Simulation summary

Sn2Pd2Ba (P21/m) | r2SCAN | volume-specific absorption cross-section σ_abs/V of a small sphere in H₂O (400–700 nm) 33 μm²/μm³ | volume-specific absorption cross-section σ_abs/V of a small sphere in H₂O (700–1350 nm) 4.8 μm²/μm³
Zn4MgSc2Ca (R-3m) | r2SCAN | volume-specific absorption cross-section σ_abs/V of a small sphere in H₂O (400–700 nm) 18 μm²/μm³ | volume-specific absorption cross-section σ_abs/V of a small sphere in H₂O (700–1350 nm) 7.6 μm²/μm³
Zn3AuIr2Y3 (P-62m) | r2SCAN | volume-specific absorption cross-section σ_abs/V of a small sphere in H₂O (400–700 nm) 16 μm²/μm³ | volume-specific absorption cross-section σ_abs/V of a small sphere in H₂O (700–1350 nm) 4.6 μm²/μm³
Ca2Pt5Si2 (P4/mmm) | r2SCAN | volume-specific absorption cross-section σ_abs/V of a small sphere in H₂O (400–700 nm) 16 μm²/μm³ | volume-specific absorption cross-section σ_abs/V of a small sphere in H₂O (700–1350 nm) 3.7 μm²/μm³
Zn3RuZr4 (P4/mmm) | r2SCAN | volume-specific absorption cross-section σ_abs/V of a small sphere in H₂O (400–700 nm) 13 μm²/μm³ | volume-specific absorption cross-section σ_abs/V of a small sphere in H₂O (700–1350 nm) 4.0 μm²/μm³
Ga5CoSr (P4/mmm) | r2SCAN | volume-specific absorption cross-section σ_abs/V of a small sphere in H₂O (400–700 nm) 11 μm²/μm³ | volume-specific absorption cross-section σ_abs/V of a small sphere in H₂O (700–1350 nm) 4.0 μm²/μm³
Ga2Pd4La3 (C2/m) | r2SCAN | volume-specific absorption cross-section σ_abs/V of a small sphere in H₂O (400–700 nm) 21 μm²/μm³ | volume-specific absorption cross-section σ_abs/V of a small sphere in H₂O (700–1350 nm) 5.6 μm²/μm³
RuLa (P63/mmc) | r2SCAN | volume-specific absorption cross-section σ_abs/V of a small sphere in H₂O (400–700 nm) 11 μm²/μm³ | volume-specific absorption cross-section σ_abs/V of a small sphere in H₂O (700–1350 nm) 3.8 μm²/μm³
W5Sb4 (I4/m) | r2SCAN | volume-specific absorption cross-section σ_abs/V of a small sphere in H₂O (400–700 nm) 11 μm²/μm³ | volume-specific absorption cross-section σ_abs/V of a small sphere in H₂O (700–1350 nm) 5.2 μm²/μm³
Pt4Pd2La2Si (I4/mmm) | r2SCAN | volume-specific absorption cross-section σ_abs/V of a small sphere in H₂O (400–700 nm) 16 μm²/μm³ | volume-specific absorption cross-section σ_abs/V of a small sphere in H₂O (700–1350 nm) 4.9 μm²/μm³
Zr2BeP (P21/m) | r2SCAN | volume-specific absorption cross-section σ_abs/V of a small sphere in H₂O (400–700 nm) 14 μm²/μm³ | volume-specific absorption cross-section σ_abs/V of a small sphere in H₂O (700–1350 nm) 5.8 μm²/μm³
RhFe2O6 (P42/mnm) | r²SCAN+U | volume-specific absorption cross-section σ_abs/V of a small sphere in H₂O (400–700 nm) 20 μm²/μm³ | volume-specific absorption cross-section σ_abs/V of a small sphere in H₂O (700–1350 nm) 8.6 μm²/μm³
Co2CsP2 (I4/mmm) | r2SCAN | volume-specific absorption cross-section σ_abs/V of a small sphere in H₂O (400–700 nm) 19 μm²/μm³ | volume-specific absorption cross-section σ_abs/V of a small sphere in H₂O (700–1350 nm) 6.4 μm²/μm³
YRhAu2 (I4/mmm) | r2SCAN | volume-specific absorption cross-section σ_abs/V of a small sphere in H₂O (400–700 nm) 14 μm²/μm³ | volume-specific absorption cross-section σ_abs/V of a small sphere in H₂O (700–1350 nm) 4.8 μm²/μm³
Zn3AuLa2Ge4 (P-4m2) | r2SCAN | volume-specific absorption cross-section σ_abs/V of a small sphere in H₂O (400–700 nm) 12 μm²/μm³ | volume-specific absorption cross-section σ_abs/V of a small sphere in H₂O (700–1350 nm) 4.1 μm²/μm³
Pt3Ce (Pm-3m) | r2SCAN | volume-specific absorption cross-section σ_abs/V of a small sphere in H₂O (400–700 nm) 6.0 μm²/μm³ | volume-specific absorption cross-section σ_abs/V of a small sphere in H₂O (700–1350 nm) 3.2 μm²/μm³
Sc3NiIr2 (Cmmm) | r2SCAN | volume-specific absorption cross-section σ_abs/V of a small sphere in H₂O (400–700 nm) 21 μm²/μm³ | volume-specific absorption cross-section σ_abs/V of a small sphere in H₂O (700–1350 nm) 5.6 μm²/μm³
Ni6SiAs (P4/mmm) | r2SCAN | volume-specific absorption cross-section σ_abs/V of a small sphere in H₂O (400–700 nm) 17 μm²/μm³ | volume-specific absorption cross-section σ_abs/V of a small sphere in H₂O (700–1350 nm) 2.3 μm²/μm³
Ga4Zr2Y (I4/mmm) | r2SCAN | volume-specific absorption cross-section σ_abs/V of a small sphere in H₂O (400–700 nm) 14 μm²/μm³ | volume-specific absorption cross-section σ_abs/V of a small sphere in H₂O (700–1350 nm) 6.6 μm²/μm³
Ag3GeF6 (Pnnm) | r2SCAN | volume-specific absorption cross-section σ_abs/V of a small sphere in H₂O (400–700 nm) 8.6 μm²/μm³ | volume-specific absorption cross-section σ_abs/V of a small sphere in H₂O (700–1350 nm) 8.4 μm²/μm³
Au2La4N (Cmce) | r2SCAN | volume-specific absorption cross-section σ_abs/V of a small sphere in H₂O (400–700 nm) 30 μm²/μm³ | volume-specific absorption cross-section σ_abs/V of a small sphere in H₂O (700–1350 nm) 6.5 μm²/μm³
Zn4Au2Ni (I4/mmm) | r2SCAN | volume-specific absorption cross-section σ_abs/V of a small sphere in H₂O (400–700 nm) 26 μm²/μm³ | volume-specific absorption cross-section σ_abs/V of a small sphere in H₂O (700–1350 nm) 2.5 μm²/μm³
Ga2In7Sr3 (Cmmm) | r2SCAN | volume-specific absorption cross-section σ_abs/V of a small sphere in H₂O (400–700 nm) 15 μm²/μm³ | volume-specific absorption cross-section σ_abs/V of a small sphere in H₂O (700–1350 nm) 5.2 μm²/μm³
SnAgK2Br6 (I4/m) | r²SCAN+rVV10 | volume-specific absorption cross-section σ_abs/V of a small sphere in H₂O (400–700 nm) 9.1 μm²/μm³ | volume-specific absorption cross-section σ_abs/V of a small sphere in H₂O (700–1350 nm) 2.7 μm²/μm³
Li2Si (R-3m) | r2SCAN | volume-specific absorption cross-section σ_abs/V of a small sphere in H₂O (400–700 nm) 24 μm²/μm³ | volume-specific absorption cross-section σ_abs/V of a small sphere in H₂O (700–1350 nm) 9.2 μm²/μm³
NiCoMn2 (P4/mmm) | r2SCAN | volume-specific absorption cross-section σ_abs/V of a small sphere in H₂O (400–700 nm) 12 μm²/μm³ | volume-specific absorption cross-section σ_abs/V of a small sphere in H₂O (700–1350 nm) 5.6 μm²/μm³
Nb3Ti3Si2 (R32) | r2SCAN | volume-specific absorption cross-section σ_abs/V of a small sphere in H₂O (400–700 nm) 13 μm²/μm³ | volume-specific absorption cross-section σ_abs/V of a small sphere in H₂O (700–1350 nm) 4.6 μm²/μm³
Ag2Ni3Ba (P6/mmm) | r2SCAN | volume-specific absorption cross-section σ_abs/V of a small sphere in H₂O (400–700 nm) 19 μm²/μm³ | volume-specific absorption cross-section σ_abs/V of a small sphere in H₂O (700–1350 nm) 5.0 μm²/μm³
Bi6SbO12 (R-3) | r2SCAN | volume-specific absorption cross-section σ_abs/V of a small sphere in H₂O (400–700 nm) 1.6 μm²/μm³ | volume-specific absorption cross-section σ_abs/V of a small sphere in H₂O (700–1350 nm) 2.4 μm²/μm³
Y6Ge2AsSe3 (C2/m) | r²SCAN+rVV10 | volume-specific absorption cross-section σ_abs/V of a small sphere in H₂O (400–700 nm) 14 μm²/μm³ | volume-specific absorption cross-section σ_abs/V of a small sphere in H₂O (700–1350 nm) 5.7 μm²/μm³
Mo4InAlC2 (P-6m2) | r2SCAN | volume-specific absorption cross-section σ_abs/V of a small sphere in H₂O (400–700 nm) 13 μm²/μm³ | volume-specific absorption cross-section σ_abs/V of a small sphere in H₂O (700–1350 nm) 4.2 μm²/μm³